Simulation summary

Y₆Rh₅Pd [Cmmm]
functional: r2SCAN
ε1 at 633 nm: -5.5
imaginary relative permittivity (2nk) at 633 nm: 9.2

MnFe₂ [Cmcm]
functional: r2SCAN
R at λ = 450 nm: 53 %
R at λ = 550 nm: 53 %
R at λ = 633 nm: 54 %
R at λ = 650 nm: 54 %

Cs2TcI5Br [I4mm]
functional: r2SCAN+rVV10
size of the spin moment per technetium atom with spin-orbit interaction included: 2.22 μ_B

Nb₅AlSn₂ [I4/mcm]
functional: r2SCAN
ΔEf: -0.29 eV per atom

C₁₄H₂₆N₂O₁₂Zn [P1̄]
functional: r2SCAN+rVV10
shear modulus G: 7.9 GPa
elastic modulus (E): 21.0 GPa
Poisson ratio (ν): 0.34
crystal density: 1.68 g/cm3
bulk modulus: 16.9 GPa
universal anisotropic index: 13

Sc₃PdAg₂ [P4/mmm]
functional: TM
average DOS within approximately ±0.2 eV of the Fermi level: 0.796 states/eV per atom

Al2SbAs [P-4m2]
functional: r2SCAN+rVV10
average linear thermal expansion coefficient at 100 K: 0.9 ppm/°C
average linear thermal expansion coefficient at 200 K: 3.5 ppm/°C
average linear thermal expansion coefficient at 300 K: 4.5 ppm/°C
average linear thermal expansion coefficient at 400 K: 5.0 ppm/°C
average linear thermal expansion coefficient at 500 K: 5.2 ppm/°C
average linear thermal expansion coefficient at 700 K: 5.4 ppm/°C

Ba₂Pt₆GaSi [R3̄m]
functional: r2SCAN
DOS at EF with SOC: 0.50 per eV per atom

Mg3In2Se6 [R3]
functional: evGW0 from r2SCAN
lowest direct quasiparticle bandgap at the evGW₀ level: 2.77 eV

CsCaInSe₃ [Cmcm]
functional: r2SCAN+rVV10
average atomic basin volume of cesium from Bader analysis: 39.1 Å3
average atomic basin volume of calcium from Bader analysis: 13.8 Å3
average atomic basin volume of indium from Bader analysis: 20.1 Å3
average atomic basin volume of selenium from Bader analysis: 40.6 Å3

Y₃Cu₃Sb₄ [I4̄3d], Sb self-interstitial (Sbᵢ)
functional: HSE06
remark: further charges may be stable
ε(0/1+) − Ev: 0.63 eV
Ec − ε(0/1+): 0.00 eV

Zn₄SeS₃ [P4̄3m], calculated at 300 K
functional: r2SCAN
phonon thermal conductivity (κph): 21 W m⁻¹ K⁻¹
lattice contribution to thermal conductivity in the isotopically pure limit: 22 W m⁻¹ K⁻¹
lattice thermal conductivity at a crystallite size of 100 nm: 7.1 W m⁻¹ K⁻¹
thermal diffusivity due to phonons: 11 mm²/s
CV/V: 1.86 MJ/(m³ K)
anharmonic linewidth/frequency (heat-capacity-weighted, %): 1.5

ZrCuGe₂ [P4/nmm], dilute B dopant on a Ge site (BGe)
functional: r2SCAN
remark: with a chemical potential of -0.12 eV for the replaced atom
E_sol relative to the pure solute element: 1.35 eV

Na₃Li₃CdI₈ [R3̄m]
functional: r2SCAN+rVV10
average Bader charge of Na: 0.86 e
average Bader charge of Li: 0.91 e
average Bader charge of Cd: 0.91 e
average Bader charge of I: -0.78 e

Ba₂SrFe₂O₆ [I4/mmm]
functional: r2SCAN+U
bulk/shear modulus ratio: 2.06
longitudinal wave velocity: 5.60 km/s
sound velocity vT (shear mode): 3.04 km/s
Debye sound velocity vD: 3.39 km/s
T_Debye: 411 K
minimum phonon thermal conductivity: 1.1 W m⁻¹ K⁻¹

CuMoTe2S6 [P1]
functional: r2SCAN+rVV10
energy relative to competing phases: 49 meV per atom
Fermi-level density of states: 0.16 per eV per atom

BaCu(TeO3)2 [C2/c]
functional: r2SCAN
mean on-site force constant Φii of Ba: 77 N/m
mean on-site force constant Φii of Cu: 232 N/m
mean on-site force constant Φii of Te: 511 N/m
mean on-site force constant Φii of O: 205 N/m

Cs2K2HgSb2 [R-3m]
functional: HSE06
calculated electronic band gap: 1.38 eV

Pb₃Mg₃(TeO₆)(PO₄)₂ [P321]
functional: r2SCAN
ΔEf: -2.19 eV per atom

PtO(PO₄) [C2/c]
functional: r2SCAN
ρλ figure of merit along the worst transport axis: 185 ×10⁻¹⁶ Ω m²

SrCo2(PO4)2·2H2O [C2/m]
functional: r2SCAN+U
atomic volume: 9.7 Å^3/atom

Mg3ZnIn2 [P4/mmm]
functional: r2SCAN
dip position in the reflection spectrum: 740 nm
reflectivity at the bottom of the spectral dip: 71 %

ZnGeO3 [Pnma]
functional: r2SCAN
energy above the convex hull: 100 meV per atom
cohesion energy: 4.45 eV per atom
crystal density: 6.67 g/cm3

V4AlC2P [P-6m2]
functional: r2SCAN
⟨ε2^inter⟩ (800–2500 nm): 31

NiTi₂Te₅ [Cmcm]
functional: r2SCAN+rVV10
ΔEf: -0.65 eV per atom

cubic DyH₂(110)/rhombohedral Ti₂O₃(011̄2) stack
functional: r2SCAN+rVV10
work of interfacial separation: 1.66 J/m²
minimum atom–atom distance between film and substrate: 2.00 angstrom
contact potential difference Φ(film) − Φ(substrate): -1.14 eV

Na₂BSO₄F₃ [P1̄]
functional: r2SCAN
r2SCAN gap without SOC: 6.84 eV

YBiTe [P4/nmm]
functional: r2SCAN+rVV10
unscreened Drude plasma frequency ħω_p: 4.61 eV
smallest eigenvalue of the unscreened plasma frequency tensor: 0.90 eV
lowest plasmon frequency: 15.49 eV
solar absorptivity of the opaque material: 48 %
visible light transmission (VLT) through a 10 nm film: 48 %
width of the energy range where the principal components of Re ε differ in sign: 1.39 eV

trigonal Ho₂O₂Se(011̄1)/hexagonal Si₃N₄(101̄0) stack, coincidence cell 2
functional: r2SCAN+rVV10
work of interfacial separation: 1.78 J/m²
minimum atom–atom distance between film and substrate: 1.67 angstrom
interface dipole (ID): -1.30 eV

La3CuGeSe7 [P63]
functional: vdW-DF-cx
calculated electronic band gap: 1.11 eV
expt.: band gap 2.0 eV (hexagonal, approximate value)

Mg2CdY3Cu3 [Amm2], -1.5% biaxial strain in the (001) plane
functional: PET-OMAD-S (machine-learned potential)
atomic volume: 20.2 Å^3/atom

monoclinic zirconium dioxide [P2₁/c], F–Sr defect pair (FO–SrZr)
functional: r2SCAN
remark: the host may rearrange around F_O–Sr_Zr(+1)
metastable ε(0/1+) − Ev: 0.30 eV